Calculated properties

CoPO4 in Pna21, No. 33 / r2SCAN+U / n-type DOS effective mass 10 m0 / effective density of states in the conduction band at 300 K 8.4e+20 cm^-3 / energy distance to the next-lowest conduction band with the same spin orientation 0.00 eV / effective hole mass 18 m0 / hole DOS effective mass 19 m0 / valence-band effective DOS at 300 K 2.1e+21 cm^-3
C9H16CuN2O7 in P-1, No. 2 / r2SCAN+rVV10 / n-type DOS effective mass 14 m0 / effective density of states in the conduction band at 300 K 1.4e+21 cm^-3 / energy distance to the next-lowest conduction band with the same spin orientation 0.01 eV / E_CBM(opposite spin) − E_CBM 1.17 eV / effective hole mass 20 m0 / hole DOS effective mass 11 m0
C7H18N2O6 in P21, No. 4 / r2SCAN+rVV10 / n-type DOS effective mass 17 m0 / effective density of states in the conduction band at 300 K 1.8e+21 cm^-3 / energy distance from the lowest conduction band to the next 0.00 eV / hole DOS effective mass 19 m0 / valence-band effective DOS at 300 K 2.1e+21 cm^-3 / splitting of the top two valence bands 0.00 eV
InSb2O4Br in P4/mmm, No. 123 / r2SCAN / n-type DOS effective mass 0.27 m0 / effective density of states in the conduction band at 300 K 3.6e+18 cm^-3 / energy distance from the lowest conduction band to the next 1.51 eV / effective hole mass 0.83 m0 / hole DOS effective mass 1.4 m0 / valence-band effective DOS at 300 K 4.1e+19 cm^-3
CH3EuO7S in P43, No. 78 / r2SCAN+rVV10 / n-type DOS effective mass 18 m0 / effective density of states in the conduction band at 300 K 1.9e+21 cm^-3 / energy distance to the next-lowest conduction band with the same spin orientation 0.00 eV / E_CBM(opposite spin) − E_CBM 3.92 eV / effective hole mass 33 m0 / hole DOS effective mass 16 m0
Ba2LaCo2TaO8 in P2/m, No. 10 / r2SCAN+U / n-type DOS effective mass 1.1 m0 / effective density of states in the conduction band at 300 K 2.8e+19 cm^-3 / energy distance to the next-lowest conduction band with the same spin orientation 1.34 eV / effective hole mass 1.4 m0 / hole DOS effective mass 4.3 m0 / valence-band effective DOS at 300 K 2.3e+20 cm^-3
GaV2O5 in P-1 / r2SCAN+U / n-type DOS effective mass 2.5 m0 / effective density of states in the conduction band at 300 K 9.9e+19 cm^-3 / energy distance to the next-lowest conduction band with the same spin orientation 0.22 eV / effective hole mass 22 m0 / hole DOS effective mass 8.9 m0 / valence-band effective DOS at 300 K 6.7e+20 cm^-3
NaAgPbCl4 in Imma / r2SCAN+rVV10 / n-type DOS effective mass 1.4 m0 / effective density of states in the conduction band at 300 K 4.3e+19 cm^-3 / energy distance from the lowest conduction band to the next 0.45 eV / effective hole mass 3.3 m0 / hole DOS effective mass 4.8 m0 / valence-band effective DOS at 300 K 2.6e+20 cm^-3
Cd2BiI in I-42d, No. 122 / r2SCAN+rVV10 / n-type DOS effective mass 0.041 m0 / effective density of states in the conduction band at 300 K 2.1e+17 cm^-3 / energy distance from the lowest conduction band to the next 2.25 eV / effective hole mass 1.3 m0 / hole DOS effective mass 3.9 m0 / valence-band effective DOS at 300 K 1.9e+20 cm^-3
C10H8BrNO2 in P-1 / r2SCAN+rVV10 / n-type DOS effective mass 6.2 m0 / effective density of states in the conduction band at 300 K 3.8e+20 cm^-3 / energy distance from the lowest conduction band to the next 0.01 eV / effective hole mass 1.9 m0 / hole DOS effective mass 1.8 m0 / valence-band effective DOS at 300 K 6.1e+19 cm^-3
Cs2BrF in P4/nmm, No. 129 / r2SCAN+rVV10 / n-type DOS effective mass 0.45 m0 / effective density of states in the conduction band at 300 K 7.6e+18 cm^-3 / energy distance from the lowest conduction band to the next 0.55 eV / effective hole mass 8.6 m0 / hole DOS effective mass 17 m0 / valence-band effective DOS at 300 K 1.7e+21 cm^-3
V(PO4)F in C2/c, No. 15 / r2SCAN+U / n-type DOS effective mass 2.5 m0 / effective density of states in the conduction band at 300 K 9.9e+19 cm^-3 / energy distance to the next-lowest conduction band with the same spin orientation 0.09 eV / E_CBM(opposite spin) − E_CBM 0.84 eV / effective hole mass 38 m0 / hole DOS effective mass 22 m0
Rb2LiGaCl6 in P-3m1, No. 164 / r2SCAN+rVV10 / n-type DOS effective mass 0.86 m0 / effective density of states in the conduction band at 300 K 2e+19 cm^-3 / energy distance from the lowest conduction band to the next 2.89 eV / effective hole mass 2.1 m0 / hole DOS effective mass 1.9 m0 / valence-band effective DOS at 300 K 6.6e+19 cm^-3
RbLiNbBr6 in P-31c / r2SCAN+rVV10 / n-type DOS effective mass 11 m0 / effective density of states in the conduction band at 300 K 9.4e+20 cm^-3 / energy distance to the next-lowest conduction band with the same spin orientation 0.00 eV / E_CBM(opposite spin) − E_CBM 0.46 eV / effective hole mass 13 m0 / hole DOS effective mass 10 m0
LuOI in P4/nmm, No. 129 / r2SCAN+rVV10 / n-type DOS effective mass 4.4 m0 / effective density of states in the conduction band at 300 K 2.3e+20 cm^-3 / energy distance from the lowest conduction band to the next 0.00 eV / effective hole mass 0.65 m0 / hole DOS effective mass 3.6 m0 / valence-band effective DOS at 300 K 1.7e+20 cm^-3
Na2Co(H2P2O7)2·4H2O in P21/m / r2SCAN+U+rVV10 / n-type DOS effective mass 21 m0 / effective density of states in the conduction band at 300 K 2.5e+21 cm^-3 / energy distance to the next-lowest conduction band with the same spin orientation 0.82 eV / hole DOS effective mass 25 m0 / valence-band effective DOS at 300 K 3.2e+21 cm^-3 / energy offset ΔE to the next same-spin valence band 0.03 eV
LiTbP4O12 in C2/c, No. 15 / r2SCAN / n-type DOS effective mass 0.53 m0 / effective density of states in the conduction band at 300 K 9.7e+18 cm^-3 / energy distance from the lowest conduction band to the next 0.54 eV / effective hole mass 23 m0 / hole DOS effective mass 16 m0 / valence-band effective DOS at 300 K 1.6e+21 cm^-3
K2VCl6 in Immm, No. 71 / r2SCAN+U+rVV10 / n-type DOS effective mass 1.8 m0 / effective density of states in the conduction band at 300 K 5.8e+19 cm^-3 / energy distance to the next-lowest conduction band with the same spin orientation 0.02 eV / E_CBM(opposite spin) − E_CBM 0.82 eV / effective hole mass 3.2 m0 / hole DOS effective mass 2.1 m0
Li2MoCl6 in R-3, No. 148 / r2SCAN+U+rVV10 / n-type DOS effective mass 1.2 m0 / effective density of states in the conduction band at 300 K 3.3e+19 cm^-3 / energy distance to the next-lowest conduction band with the same spin orientation 2.80 eV / E_CBM(opposite spin) − E_CBM 1.30 eV / effective hole mass 2.8 m0 / hole DOS effective mass 4.9 m0
N2S3O2 in C2/c, No. 15 / r2SCAN+rVV10 / n-type DOS effective mass 6.0 m0 / effective density of states in the conduction band at 300 K 3.7e+20 cm^-3 / energy distance from the lowest conduction band to the next 0.36 eV / effective hole mass 1.7 m0 / hole DOS effective mass 1.8 m0 / valence-band effective DOS at 300 K 6.1e+19 cm^-3
C15H12N4O4S in P-1 / r2SCAN+rVV10 / n-type DOS effective mass 15 m0 / effective density of states in the conduction band at 300 K 1.4e+21 cm^-3 / energy distance from the lowest conduction band to the next 0.06 eV / effective hole mass 40 m0 / hole DOS effective mass 14 m0 / valence-band effective DOS at 300 K 1.4e+21 cm^-3
Ba5Yb8Zn4O21 in I4/m, No. 87 / r2SCAN / n-type DOS effective mass 24 m0 / effective density of states in the conduction band at 300 K 3e+21 cm^-3 / energy distance to the next-lowest conduction band with the same spin orientation 0.00 eV / effective hole mass 2.9 m0 / hole DOS effective mass 3.6 m0 / valence-band effective DOS at 300 K 1.7e+20 cm^-3
NaBi2Sb3O11 in Pn-3, No. 201 / r2SCAN / n-type DOS effective mass 1.9 m0 / effective density of states in the conduction band at 300 K 6.8e+19 cm^-3 / energy distance from the lowest conduction band to the next 0.33 eV / effective hole mass 14 m0 / hole DOS effective mass 13 m0 / valence-band effective DOS at 300 K 1.2e+21 cm^-3
ordered EuI1.5Br0.5 in P3m1, No. 156 / r2SCAN+rVV10 / n-type DOS effective mass 1.2 m0 / effective density of states in the conduction band at 300 K 3.2e+19 cm^-3 / energy distance to the next-lowest conduction band with the same spin orientation 0.04 eV / E_CBM(opposite spin) − E_CBM 0.55 eV / effective hole mass 19 m0 / hole DOS effective mass 9.2 m0